First-principles data

When Ta2W3Mo (Cmmm) is calculated with r2SCAN, the energy above the ground-state hull is 40 meV per atom, the cohesive energy (E_coh) is 7.68 eV per atom, the D(E_F) is 0.41 per eV per atom, the unrenormalised electronic heat capacity coefficient is 5.76 mJ/(mol K²), the crystal density is 17.01 g/cm³ and the spin-orbit-corrected formation energy per atom is -0.099 eV per atom.

We ran r2SCAN on Sr2AgIn3Ga4 (P-4m2) and found that its energy above the ground-state hull is 48 meV per atom, its cohesive energy (E_coh) is 2.90 eV per atom, its D(E_F) is 0.30 per eV per atom, its unrenormalised electronic heat capacity coefficient is 7.0 mJ/(mol K²) and its crystal density is 6.27 g/cm³.

We ran r2SCAN on RhPt8Ga6 (R-3) and found that its energy above the ground-state hull is 58 meV per atom, its cohesive energy (E_coh) is 5.10 eV per atom, its D(E_F) is 0.37 per eV per atom, its unrenormalised electronic heat capacity coefficient is 13.2 mJ/(mol K²), its crystal density is 14.65 g/cm³ and its spin-orbit-corrected formation energy per atom is -0.540 eV per atom.

When Ti3Mo2Si3 (Amm2) is calculated with r2SCAN, the energy above the ground-state hull is 93 meV per atom, the cohesive energy (E_coh) is 5.54 eV per atom, the D(E_F) is 0.59 per eV per atom, the unrenormalised electronic heat capacity coefficient is 11.12 mJ/(mol K²) and the crystal density is 5.91 g/cm³.

We ran r2SCAN on KCdIn6 (P4/mmm) and found that its energy above the ground-state hull is 0.0 meV per atom, its cohesive energy (E_coh) is 2.20 eV per atom, its D(E_F) is 0.28 per eV per atom, its unrenormalised electronic heat capacity coefficient is 5.36 mJ/(mol K²) and its crystal density is 5.94 g/cm³.

We ran r2SCAN on Sr2MgGa3Al4 (P-4m2) and found that its energy above the ground-state hull is 42 meV per atom, its cohesive energy (E_coh) is 3.17 eV per atom, its D(E_F) is 0.21 per eV per atom, its unrenormalised electronic heat capacity coefficient is 5.0 mJ/(mol K²) and its crystal density is 3.92 g/cm³.

When HfCo2Zn (P4/mmm) is calculated with r2SCAN, the energy above the ground-state hull is 15 meV per atom, the cohesive energy (E_coh) is 4.55 eV per atom, the D(E_F) is 0.28 per eV per atom, the unrenormalised electronic heat capacity coefficient is 2.64 mJ/(mol K²), the crystal density is 10.88 g/cm³ and the spin-orbit-corrected formation energy per atom is -0.238 eV per atom.

We ran r2SCAN on Sr10Si6F (I-42m) and found that its energy above the ground-state hull is 4 meV per atom, its cohesive energy (E_coh) is 3.57 eV per atom, its D(E_F) is 0.40 per eV per atom, its unrenormalised electronic heat capacity coefficient is 16.1 mJ/(mol K²) and its crystal density is 3.45 g/cm³.